Calculated properties

Ag2CuAl6 (P-3m1, no. 164) | DFT (r2SCAN) | cell volume V 157.5 Å³ | number of formula units Z 1
Rb3As (P6_3/mmc, no. 194) | DFT (PBEsol) | unit cell volume 334.7 Å³ | number of atoms in the cell 8
α-Mg3Bi2 | DFT (PBEsol) | unit cell volume (Z = 1) 138.0 Å³ | volume per atom 27.60 Å³
TaFe2Pt (I-4m2) | MACE-MPA-0 (machine-learned potential) | conventional cell volume 113.8 Å³ | number of atoms in the cell 8 | volume per atom 14.22 Å³
NiPt3 (P4/mmm, no. 123) | DFT (PBEsol) (remark: not the ground state) | conventional cell volume (4 atoms) 55.64 Å³
MoRu (P4/nmm) | LAK | unit cell volume (Z = 2) 62.72 Å³
Cs3Sc8Zr4O8N8 (Cm, no. 8) | r2SCAN+rVV10 | unit cell volume (Z = 2) 874.8 Å³ | volume per atom 14.11 Å³
SrPdSi (P6_3/mmc, no. 194) | PET-MAD-S 1.6 (machine-learned potential) | unit-cell volume 141.7 Å³ | number of formula units Z 2
Ti5V7 (P-3m1, no. 164) | DFT (r2SCAN) | volume of the unit cell (Z = 1) 184.4 Å³
GeIn2Te4 (R3m, no. 160) | DFT (LDA) | unit cell volume (hexagonal axes) 597.8 Å³ | number of formula units Z 3
LaScGa2 (Fm-3m, no. 225) | vdW-DF3-opt1 | unit cell volume (Z = 4) 353.5 Å³
MgCd3Hf4N8 (C2, no. 5) | hybrid DFT (HSE06) | volume of the unit cell (32 atoms) 483.3 Å³
VCoSi (Amm2) | DFT (PBEsol) | cell volume V 274.1 Å³ | number of formula units Z 8 | volume per atom 11.42 Å³
L21 Co2TiGa | PET-OMATPES (a learned potential that was trained on r2SCAN), at its own relaxed structure and not DFT's | unit cell volume 194.4 Å³ | number of formula units Z 4 | volume per atom 12.15 Å³
Rb2Zr4O9 (R-3m, no. 166) | DFT (r2SCAN) | cell volume V (hexagonal axes, 45 atoms) 699.3 Å³
In6Te2SeS12 (I4/m, no. 87) | DFT (PBEsol) | cell volume V (42 atoms) 1037 Å³
SrNi2SiGe (I4mm, no. 107) | hybrid DFT (HSE06) | cell volume 173.6 Å³ | number of atoms in the cell 10 | volume per atom 17.36 Å³
Heusler TiPd2Al | SevenNet-l3i5 (machine-learned potential) | conventional cell volume (Z = 4) 245.4 Å³
Li3Yb3Sb2As (P-62m, no. 189) | DFT (r2SCAN) | volume of the conventional unit cell 208.2 Å³ | number of atoms in the cell 9
GdPdPt2 (P4/mmm, no. 123) | DFT (r2SCAN) | volume of the unit cell (4 atoms) 69.84 Å³
KHgCl3 (Pm-3m) | HSE12s | conventional cell volume 146.4 Å³ | number of formula units Z 1
Mo3TiC4 (Cmmm, no. 65) | DFT (r2SCAN) | conventional cell volume 164.0 Å³ | number of atoms in the cell 16
BaAg4Cd (P-6m2, no. 187) | DFT (r2SCAN) | unit cell volume 140.6 Å³ | number of atoms in the cell 6
TlAsS2 (P2_1/c, no. 14) | RPBE (remark: it relaxed far from the starting structure) | unit cell volume (32 atoms) 1202 Å³